Simulation summary

## CrGa2S4 [P-3m1]
DFT (r2SCAN) results
remark: another spin order may be lower
total magnetic moment: 3.89 μB/formula unit

## V3Te2Se [Pmma]
r²SCAN+rVV10 results
total magnetic moment: 0.00 μB/formula unit

## Ir3Zn [P63/mmc]
DFT (r2SCAN) results
total magnetic moment: 0.00 μB/formula unit

## Zn2TiNbO6 [R-3]
DFT (r2SCAN) results
total magnetic moment: 0.00 μB/formula unit